Q: What does r²SCAN+rVV10 with HSE06 band edges give for a SrHfO3(010)/SrTiO3(100) stack?
A: The E_v(SrHfO3) - E_v(SrTiO3) is -0.417 eV and the E_c(SrHfO3) - E_c(SrTiO3) is 1.99 eV.

Q: What does r²SCAN+SOC give for TmBi2O4Cl (P4/mmm)?
A: The carrier concentration n = p in the undoped material at 900 K is 1.3e+15 per cm³.

Task: estimate the r²SCAN+U+rVV10 and HSE06 result for CsWCl6 (cesium hexachlorotungstate(V)) (C2/c).
Answer: static dielectric constant κ 6.3

Task: estimate the r²SCAN result for La4C7 (P21/c).
Answer: shear modulus 40.9 GPa, Young modulus 108 GPa, Poisson's ratio 0.31, mass density 5.48 g/cm^3, bulk modulus (K) 96.4 GPa and elastic anisotropy (universal index) 0.40

Q: What does r²SCAN+rVV10 give for the calcium lanthanum zinc germanide Ca2LaZn2Ge2 (R-3m)?
A: The shear modulus is 29.2 GPa, the Young modulus is 72.3 GPa, the Poisson's ratio is 0.24, the mass density is 4.51 g/cm^3, the bulk modulus (K) is 42.8 GPa and the elastic anisotropy (universal index) is 2.2.

Task: estimate the r²SCAN result for the (12-35) surface of Nb4Ru (R-3m).
Answer: E_vac − E_F 3.83 eV

Q: What does r²SCAN+SOC give for C-type AlP3O9 (Cc)?
A: The VB spin splitting is 2 meV and the conduction-electron spin splitting is 0.00 meV.

Q: What does r²SCAN give for intermetallic VPtGa (P2_1/m)?
A: The shear modulus is 46.8 GPa, the Young modulus is 128 GPa, the Poisson's ratio is 0.37, the mass density is 12 g/cm^3, the bulk modulus (K) is 154 GPa and the elastic anisotropy (universal index) is 11.